Computed values

r²SCAN+U gives iron(II) diphosphate (Fe2P2O7) in P-1, No. 2 an elastic constant (C24) of 9.3 GPa, an elastic constant (C25) of 4.8 GPa, an elastic constant (C26) of 29.8 GPa, an elastic constant (C34) of 5.9 GPa, an elastic constant (C35) of 39.8 GPa and an elastic constant (C36) of 11.1 GPa.

r²SCAN+rVV10 gives amorphous Bi28Ti7Te65 oxide (remark: a learned potential made the glass; this method failed its lab check; its conductivities tend to be low) a Allen-Feldman thermal conductivity at 300 K of 0.477 W/(m K) and a thermal diffusivity at 300 K of 0.235 mm²/s.